Simulation summary

[DFT (r2SCAN)] SrZnTi2O6 (110) surface in C2/c, top layer O, then Sr, from the bulk band edges: surface ionization potential (IP) = 6.21 eV
[hybrid DFT (HSE06)] Ge2TeSe (010) surface in Pmc2_1, top layer GeTe, then GeSe, from the bulk band edges: surface ionization potential (IP) = 4.72 eV
[hybrid DFT (HSE06)] α-HIO3 (001) surface, top layer O, then O, from the bulk band edges: surface ionization potential (IP) = 9.77 eV
[hybrid DFT (HSE06)] TiNb3O6 (21-34) surface in R-3, top layer TiO2 (out of TiNb3O6), then NbO2 (out of TiNb3O6), TiNb2O4 (out of TiNb3O6), Nb3O4 (out of TiNb3O6) and TiNb3O6, from the bulk band edges: surface ionization potential (IP) = 4.39 eV
[hybrid DFT (HSE06)] Mg2Co3O8 (010) surface in P-1, top layer O, then O and Mg, from the bulk band edges: surface ionization potential (IP) = 7.61 eV
[DFT-PBEsol] Fr2TlRhF6 (110) surface in Fm-3m, 9.8 Å slab: surface ionization potential (IP) = 4.63 eV
[r2SCAN+rVV10] BaCuScTe3 (130) surface in Cmcm, top layer Cu, then Ba, from the bulk band edges: surface ionization potential (IP) = 3.87 eV
[DFT (r2SCAN)] MoSb2O6 in P-1, (001) surface, ending in 4 O over 4 Sb, from the bulk band edges: surface ionization potential (IP) = 7.19 eV
[HSE06+D3] ZrTeS4 in C2/m, free-standing 2D crystal, 1 layer thick: surface ionization potential (IP) = 6.33 eV
[r2SCAN+D3(BJ)] ZnTe in R-3m, sheet, 1 layer: surface ionization potential (IP) = 5.27 eV [expt.: ZnTe (cubic): surface ionisation energy 5.76 eV (298 K, photoelectric threshold)]
[hybrid DFT (HSE06)] Rb2CrO4 (100) surface in Pnma, top layer Rb, then 2 O, O, Cr and O, from the bulk band edges: surface ionization potential (IP) = 7.21 eV
[DFT (r2SCAN)] AlGeTe (0001) surface in R-3m: surface ionization potential (IP) = 4.98 eV
[hybrid DFT (HSE06)] LaZn2PN4 (102) surface in I-42m, top layer N, then N and LaZn2P, from the bulk band edges: surface ionization potential (IP) = 4.78 eV
[DFT (r2SCAN)] scheelite-type SrMoO4 (001) surface: surface ionization potential (IP) = 7.40 eV
[r2SCAN+U] TbCrTeO6 in P-31c, (10-10) surface, ending in Cr (out of CrTe) over half a plane of O, half a plane of O, Te (out of CrTe) and Tb2O4, from the bulk band edges (remark: 4f levels left out): surface ionization potential (IP) = 5.89 eV
[hybrid DFT (HSE06)] Ba4In2Te2S5 (101) surface in P4/mbm, top layer half a plane of S, then S and BaInS, from the bulk band edges: surface ionization potential (IP) = 5.57 eV